Computed values

Formula  Symmetry  Theory  Result
chalcopyrite LiInTe2  I-42d  DFT-r2SCAN  volume of the unit cell 534.2 Å³; number of atoms in the cell 16
TiNb3C2  P3m1  mBEEF  volume of the unit cell 81.65 Å³; number of formula units Z 1
Al2TiS4  I-42d  r2SCAN+rVV10  volume of the unit cell 2015 Å³; number of formula units Z 16
CdAsP  I2_12_12_1  GAM  volume of the unit cell 311.6 Å³; number of atoms in the cell 12